First-principles data

vanadium tungsten germanide V₈WGe (space group C2/m, no. 12); r2SCAN meta-GGA; mass density: 8.10 g/cc; cohesive energy Ec: 5.05 eV per atom; electronic DOS g(EF): 1.06 per eV per atom
AgGaS2 (space group Pna21), Ga on S's site, site 4a at 0.1 0.14 0.61; r2SCAN with HSE06 band edges (remark: further charges may be stable); N_unpaired (q = +3): 0.00; N_unpaired (q = +1): 0.00; N_unpaired (q = 0): 1; N_unpaired (q = -1): 0.00
potassium sodium manganese sulfide KNaMnS₃ (space group Cmcm, no. 63); r2SCAN+rVV10; μ_0M_s: 0.24 T; spin polarization at the Fermi level: 100 %
strontium chromium nitride Sr₅Cr₂N₆ (space group C2/c, no. 15); r2SCAN meta-GGA; elastic constant C46: -8.7 GPa
Mn2B (space group I4/mcm), (100) surface, 7.5 Å film; r2SCAN meta-GGA; calculated energy gap: 0.00 eV; vs expt.: bulk Mn2B (phase not stated): band gap 0 eV (a metal, no gap)
SrCuSbSe3 (space group P21/m); r2SCAN+rVV10; Pugh's ductility index (B/G): 1.86; longitudinal elastic wave velocity (vl): 3.87 km/s; S-wave velocity VS: 2.16 km/s; average sound velocity: 2.41 km/s; θD: 244 K; glass limit of κ_lat: 0.53 W m-1 K-1
GaN(110) (F4̄3m) deposited on Ag₂GeO₃(011) (P2₁2₁2₁); r2SCAN+rVV10 with HSE06 band edges; valence band offset ΔEv (positive if lower in Ag₂GeO₃): 0.280 eV; conduction band offset ΔEc (positive if lower in Ag₂GeO₃): 2.05 eV
β-Ga₂O₃ (space group C2/m, no. 12), Ti replacing Ga adjacent to Ca replacing Ga; HSE06 hybrid DFT (remark: shallow levels aren't counted); q_max (most positive stable charge): 1 e; most negative stable charge state: 0 e
Ag₂SO₄ (space group I4̄2m, no. 121), n-type carriers; HSE06 with spin–orbit coupling; Seebeck coefficient α for a doping density of 1e+18/cm³ at 600 K: -497 uV/K; Seebeck coefficient α for a doping density of 1e+19/cm³ at 600 K: -301 uV/K; Seebeck coefficient α for a doping density of 1e+20/cm³ at 600 K: -126 uV/K
intermetallic ScZr₄TiSn₄ (space group P4/m, no. 83); PET-OMat-S (machine-learned potential); C44: 77.61 GPa; Poisson's ratio (Hill): 0.259; speed of sound (longitudinal, polycrystalline): 5.051 km/s; transverse elastic wave velocity in the polycrystal: 2.880 km/s; elastic Debye temperature θD: 336.9 K
calcium platinum fluoride CaPtF₆ (space group C2/m, no. 12); r2SCAN shifted to the HSE06 gap; direct optical absorption onset E_onset at 1 μm⁻¹: 5.03 eV; calculated onset–gap separation (E_onset − E_gap): 0.17 eV; direct optical absorption onset E_onset at 10 μm⁻¹: 7.46 eV; direct optical absorption coefficient α at λ = 589 nm: 0.00 per μm; ideal solar cell efficiency for a 0.5 μm thick absorber with direct absorption only: 0.0 %
calcium silver antimonide CaAgSb (space group P6₃mc, no. 186); r2SCAN+rVV10 and r2SCAN (remark: signs depend on the cell's orientation); piezoelectric constant e15: -0.12 C m⁻²; piezoelectric constant e31: -0.22 C m⁻²; piezoelectric constant e33: 0.73 C m⁻²